Computed values

MgNa2I4 [#65]
functional: GGA-PBEsol
unit cell volume (Z = 2): 499.1 Å³
volume per atom: 35.65 Å³

Pt3Sb [#139]
functional: GGA-PBE
unit cell volume (16 atoms): 275.3 Å³

WTi12Hf3O32 [#1]
functional: HSE06
unit cell volume: 510.7 Å³
number of formula units Z: 1

CoPdGe2 [Pmc21]
functional: r²SCAN
unit cell volume: 116.2 Å³
number of formula units Z: 2

CuPd3 [#139]
functional: r²SCAN
unit cell volume (16 atoms): 226.6 Å³

RhV [#221]
functional: BLYP
unit cell volume: 29.74 Å³
number of atoms in the cell: 2

Rb2PdF6 [Fm-3m]
functional: r²SCAN
unit cell volume (36 atoms): 622.4 Å³

C12H8AuN5O3 [#5]
functional: r2SCAN+D4+SOC
unit cell volume (58 atoms): 657.4 Å³

defect chalcopyrite Ga2ZnS4
functional: GGA-PBE
unit cell volume (Z = 2): 306.4 Å³

SbTe5 [#10]
functional: LDA
unit cell volume: 187.8 Å³
number of atoms in the cell: 6

Ti3Sb [#140]
functional: r²SCAN
unit cell volume (Z = 8): 581.9 Å³

VNi3Te4 [#215]
functional: r²SCAN
unit cell volume: 186.2 Å³
number of formula units Z: 1

RuCa2H6 [#225]
functional: r²SCAN
unit cell volume (Z = 4): 370.9 Å³
volume per atom: 10.30 Å³

Ti2CN [#123]
functional: GGA-PBEsol
unit cell volume: 38.32 Å³
number of formula units Z: 1

Ir7Hf4Ge6 [#229]
functional: r²SCAN
unit cell volume (34 atoms): 542.3 Å³

anatase-type ZrO2
functional: GGA-PBEsol
unit cell volume (Z = 4): 170.3 Å³
volume per atom: 14.20 Å³